{"formula": "rhombohedral Ba2OsBiO6", "sg": "R-3, #148", "xc": "HSE06", "remark": "not the ground state", "volume of the unit cell (hexagonal axes) [Å³]": 458.0, "number of formula units Z": 3}
{"formula": "rhombohedral BSe", "sg": "R-3m, #166", "xc": "rev-vdW-DF2", "volume of the unit cell (hexagonal axes, Z = 6) [Å³]": 195.2}
{"formula": "Ba3Mn2O5", "sg": "Immm", "xc": "r2SCAN", "remark": "not the ground state", "volume of the unit cell [Å³]": 328.5, "number of atoms in the cell": 20}
{"formula": "Ba2HgS5", "sg": "Pnma", "xc": "rev-vdW-DF2", "volume of the unit cell (Z = 4) [Å³]": 874.6}
{"formula": "rhombohedral CsSnF3", "sg": "R3m, #160", "xc": "r2SCAN", "volume of the unit cell (hexagonal axes, Z = 3) [Å³]": 342.8}
{"formula": "Li4V5O8(AsO4)3", "sg": "Pm", "xc": "HSE06", "volume of the unit cell [Å³]": 392.3, "number of formula units Z": 1}
{"formula": "Bi2WO7", "sg": "Pc", "xc": "r²SCAN+rVV10", "volume of the unit cell (20 atoms) [Å³]": 265.0}
{"formula": "monoclinic Ga3InN4", "sg": "Cm, #8", "xc": "GFN1-xTB (tight binding)", "volume of the unit cell [Å³]": 222.5, "number of formula units Z": 2}